{"formula": "Ge6Se5Te", "sg": "C2/m", "case": "at 2 GPa", "xc": "PET-OMat-S (machine-learned potential)", "average volume per atom [Å3/atom]": 23.0}
{"formula": "II-Ni4Nb2O9", "case": "XPS Nb 3d5/2 signal", "xc": "HSE06 hybrid DFT", "E_B measured from E_VBM [eV]": 203.57}
{"formula": "La3MgAlS7", "sg": "P63", "case": "hole-type charge carriers", "xc": "r²SCAN + spin-orbit coupling", "(S²σ/τ)_max at T = 300 K [×10¹⁰ W/(m K² s)]": 6.7, "(S²σ/τ)_max at T = 600 K [×10¹⁰ W/(m K² s)]": 17, "(S²σ/τ)_max at T = 900 K [×10¹⁰ W/(m K² s)]": 23}
{"formula": "MnIr2", "sg": "Pnma", "xc": "r²SCAN + spin-orbit coupling", "orbital contribution to the Mn magnetic moment with spins oriented along the c axis [Bohr magnetons]": 0.073, "Mn orbital moment for magnetization along the b axis [Bohr magnetons]": 0.072}
{"formula": "Si0.77Zr0.15B0.08O0.69N0.85 glass", "xc": "r²SCAN+rVV10", "remark": "a learned potential made the glass", "harmonic heat capacity at 500 K [J g⁻¹ K⁻¹]": 0.836, "harmonic heat capacity at 600 K [J g⁻¹ K⁻¹]": 0.893}
{"formula": "Ba2(H2PO3)2(C2O4)", "sg": "C2/c", "xc": "r²SCAN+rVV10", "V_zz(Ba) [×10²¹ V/m²]": 8.97, "EFG asymmetry parameter η at the Ba site": 0.36, "magnitude of e²qQ/h at the Ba site [MHz]": 51.2, "highest Ba NQR frequency [MHz]": 26.1, "V_zz(C) [×10²¹ V/m²]": 3.83, "EFG asymmetry parameter η at the C site": 0.32}
{"formula": "V4FeW3", "sg": "Im-3m", "case": "[110]–[001] shear strain: +1.8%", "xc": "HSE06 hybrid DFT", "remark": "without LO-TO splitting", "top zone-centre optical mode [1/cm]": 333}
{"formula": "RbPbCrF6", "sg": "P3", "xc": "r²SCAN+U", "ab-plane hole mass [m₀]": 6.5}
{"formula": "lithium niobite (LiNbO2)", "sg": "R3m", "case": "H_i", "xc": "r²SCAN with HSE06 band edges", "emission FWHM at 300 K for hole capture in charge state 0 [eV]": 0.33}
{"formula": "RbK2PuBr6", "sg": "P21/c", "xc": "r²SCAN+rVV10", "energy above the convex hull [meV/atom]": 43, "E_coh [eV atom⁻¹]": 3.50, "D_calc [g/cm3]": 4.02, "formation enthalpy with spin-orbit coupling [eV atom⁻¹]": -1.956}
{"formula": "Mg4AgZn3", "sg": "R-3m", "xc": "r2SCAN meta-GGA", "R(450 nm) [%]": 81, "R(550 nm) [%]": 86, "R(633 nm) [%]": 89, "R(650 nm) [%]": 89}
{"formula": "ZrAlGe", "sg": "Cmcm", "xc": "PET-OMat-S (machine-learned potential)", "isotropic shear modulus μ (Hill approximation) [GPa]": 62.08, "Young's modulus (Voigt–Reuss–Hill average) [GPa]": 155.1, "Hill-averaged Poisson ratio": 0.249, "longitudinal sound velocity v_l (polycrystalline) [km/s]": 5.709, "v_t (polycrystal) [km/s]": 3.300, "Debye temperature derived from elastic moduli [K]": 412.2}
{"formula": "Th2Co", "sg": "C2/m", "xc": "r2SCAN meta-GGA", "interband part of Im ε(ω) at a photon energy of 0.5 eV": 140, "interband part of Im ε(ω) at a photon energy of 0.75 eV": 85, "interband part of Im ε(ω) at a photon energy of 1 eV": 53, "interband part of Im ε(ω) at a photon energy of 1.25 eV": 45, "interband part of Im ε(ω) at a photon energy of 1.5 eV": 39, "interband part of Im ε(ω) at a photon energy of 2 eV": 30}
{"formula": "CaCoSi2O6 pyroxene", "xc": "r²SCAN+U", "hole effective mass along [001] [m₀]": 6.3, "hole mass along the b-axis [m₀]": 19}
{"formula": "TaW3S5Te3", "sg": "P3m1", "xc": "r²SCAN+D3(BJ)", "lattice parameter a [Å]": 3.339, "c [Å]": 25.94, "D_calc [g/cm3]": 8.457, "average distance from each atom to its closest neighbor [Å]": 2.506, "smallest first-neighbour distance of tantalum [Å]": 2.467, "longest center-to-vertex distance in the Ta coordination polyhedron [Å]": 2.474}
{"formula": "NaLi2MoF6", "sg": "R-3", "case": "ε_[0001] = +1.5%, uniaxial", "xc": "DFT (PBEsol)", "remark": "without LO-TO splitting", "top zone-centre optical mode [1/cm]": 524}
{"formula": "NiPdAu2O4", "sg": "C2/m", "xc": "r²SCAN+U", "occupation n_3d per Ni atom": 8.2, "occupied Ni 3d band center relative to the Fermi level [eV]": -3.57, "occupation n_4d per Pd atom": 8.0, "occupied Pd 4d band center relative to the Fermi level [eV]": -4.65, "occupation n_5d per Au atom": 9.4, "occupied Au 5d band center relative to the Fermi level [eV]": -3.62}
{"formula": "CdZn3Se4", "sg": "P-43m", "xc": "r2SCAN meta-GGA", "mean linear CTE at 300 K [×10⁻⁶ K⁻¹]": 7.5, "average linear CTE (300–1000 K) [×10⁻⁶ K⁻¹]": 8.0, "mean linear CTE at 300 K (full QHA) [×10⁻⁶ K⁻¹]": 7.8, "Grüneisen parameter γ at 300 K": 0.84, "thermal pressure coefficient at 300 K [MPa/K]": 1.4, "zero-point volume expansion [% of volume]": 0.38}
{"formula": "ScTa4B6", "sg": "Cmmm", "case": "(001) face, ScTa2B2 termination above Ta2B4", "xc": "r2SCAN meta-GGA", "vacuum work function [eV]": 4.22}
{"formula": "cubic cesium tin tribromide", "sg": "Pm-3m", "case": "hole-type charge carriers", "xc": "r²SCAN + spin-orbit coupling", "remark": "The undoped crystal's own electrons and holes change the coefficient by 10 μV/K or more up to 10¹⁸ per cm³ at 600 K and up to 10¹⁸ at 900 K, and the second set's often at heavier doping and lower temperature too. Those values hang on the gap, and on giving electrons and holes the same relaxation time. r2SCAN usually makes a gap too narrow. HSE06 gives these bands a gap of 0.34 eV", "Seebeck coefficient at 900 K and a carrier concentration of 1e+18 cm⁻³ [μV K⁻¹]": 123, "Seebeck coefficient at 900 K and a carrier concentration of 1e+19 cm⁻³ [μV K⁻¹]": 127}
{"formula": "AgPtIrO6", "sg": "P-31c", "case": "calculated at 600 K", "xc": "r2SCAN meta-GGA", "median velocity of phonons carrying heat along the best-conducting direction [km/s]": 2.0, "κ-weighted median phonon lifetime for transport along the most conductive direction [ps]": 6.6}
{"formula": "NaAgAsCl6", "sg": "C2", "xc": "SevenNet-l3i5 (machine-learned potential)", "lowest optical phonon frequency at Γ (imaginary shown as negative) [1/cm]": 23.82}
{"formula": "Sc8SnSb5", "sg": "I-4", "xc": "r2SCAN meta-GGA", "16 component of the elastic stiffness tensor in Voigt notation [GPa]": -1.4}
{"formula": "Sc5Ga2Ge", "sg": "I4/mcm", "xc": "r2SCAN meta-GGA", "occupation n_4s per Ge atom": 1.5, "occupied Ge 4s band center relative to the Fermi level [eV]": -8.67, "occupation n_4p per Ge atom": 3.5, "occupied Ge 4p band center relative to the Fermi level [eV]": -2.49}